DFT results

perovskite YRuO3
functional: GW (G₀W₀@r2SCAN)
Z(VBM): 0.67
quasiparticle weight at the conduction band minimum: 0.67

trigonal Co3CuAl4Si2 [P-3m1], spin-orbit: if heavy
functional: phonons alone in r2SCAN, at 300 K
ρ_ph(300 K): 11.26 μΩ cm
electron λ_mfp (300 K, r2SCAN, any SOC correction applied): 19.1 nm

trigonal PbRhIO6 [P312]
functional: r2SCAN shifted to the HSE06 gap + spin-orbit coupling
n(0): 2.29
ε_inf: 5.26
index of refraction at 589 nm: 2.43
birefringence Δn at long wavelengths: 0.152
double refraction for 589 nm light: 0.204
E_onset (direct absorption, α = 1/μm): 2.75 eV

rhombohedral Al5P2As2Sb [R3m], pressurized to 1.5 GPa
functional: GGA-PBEsol
lowest zone-center optical phonon frequency (negative if imaginary): 42.40 cm-1

monoclinic HfTi2Ni3PdAs4 [Pm]
functional: r²SCAN
stiffness matrix element C44: 72.6 GPa
stiffness matrix element C55: 66.3 GPa
stiffness matrix element C66: 79.8 GPa
stiffness matrix element C15: -1.7 GPa
stiffness matrix element C25: 1.8 GPa
stiffness matrix element C35: -12.5 GPa

tetragonal MgAl3 [I4/mmm], in the VAl3 lattice
functional: r²SCAN
bulk elastic modulus: 150 GPa

tetragonal Ce2Pd4CuGa3 [P-4m2]
functional: PET-OMat-S (machine-learned potential)
heat of formation: -0.67 eV per atom

triclinic C16H28N2O4 [P-1]
functional: r2SCAN+rVV10
electron density-of-states effective mass: 15 m_e
effective density of states in the conduction band at room temperature: 1.4e+21 cm^-3
E_CB2 − E_CB1: 0.60 eV
hole effective mass m_h*: 42 m_e
density-of-states mass m_d* for holes: 15 m_e
effective valence band density of states (300 K): 1.5e+21 cm^-3